Calculated properties

hexagonal close-packed Os(0001)/B1 LiH(100), lattice match 2
functional: r2SCAN+rVV10
remark: this method failed a lab check: work of separation
work of separation: 1.81 J/m2

La3Ni4P4O2 in I4/mmm, tetragonal, N at an interstitial site
functional: r2SCAN meta-GGA
ΔV on adding one N atom: 9.8 Å3
change in the cell's net magnetic moment due to a single nitrogen interstitial: 0.00 Bohr magnetons

ordered Sr0.5Ca2.5Mg2 in P4/mmm, tetragonal
functional: r2SCAN meta-GGA
distance between the nearest calcium and magnesium atoms: 3.43 Å
minimum Sr–Sr interatomic distance: 3.99 Å

GaSn4Sb in P63mc
functional: r2SCAN+rVV10
density: 5.62 g/cm3
decomposition energy ΔEd (compound minus competing phases): 52 meV/atom
E_coh: 3.30 eV per atom
density of states at the Fermi level: 0.03 per eV per atom

Nb5Pd4As4 in I4/m, tetragonal
functional: DFT (PBEsol)
ρ (I ∥ a) at room temperature: 90 μΩ cm
c-axis resistivity at room temperature: 85 μΩ cm

amorphous MgAl2O4, Rh on Mg's site, mean over sites
functional: HSE06 hybrid DFT
remark: this method failed its lab check; a learned potential made the glass
U_eff = E(q+1) + E(q−1) − 2E(q) at q = +1: 1.79 eV
U_eff = E(q+1) + E(q−1) − 2E(q) at q = 0: 1.33 eV

Ni6ZnB3 in Cmc2_1, orthorhombic
functional: r2SCAN meta-GGA
ε1 at 633 nm: -3.3
imaginary relative permittivity (2nk) at 633 nm: 19

CaScSb(001) in I4/mmm, tetragonal, film 16.0 angstroms in thickness
functional: mBEEF
mean density of states in a window of roughly ±0.2 eV centred on EF: 1.071 states/eV per atom

SrBi2O4 in C2/m, Bi on Sr's site, in the growth that favours it most
functional: r2SCAN+rVV10 with HSE06 band edges
remark: further charges may be stable
defect formation energy at the valence band maximum (q = +1): -2.22 eV

La8RhGe5 in I-4, tetragonal
functional: r2SCAN meta-GGA
plasma frequency: 0.87 eV
rms Fermi velocity ⟨v_F²⟩^(1/2): 1.43 ×10⁵ m/s
ρλ: 104 ×10⁻¹⁶ Ω m²
minimum plasma energy ħω_p: 0.56 eV
largest principal plasma frequency: 1.28 eV
ρλ along the most favorable axis: 54.9 ×10⁻¹⁶ Ω m²

CdBr3 in C2, monoclinic
functional: DFT (PBEsol)
volume per atom: 35.4 Å³/atom

Pd3Pb2As in Cmc2_1, orthorhombic
functional: r2SCAN meta-GGA
N(EF) with SOC: 0.31 per eV per atom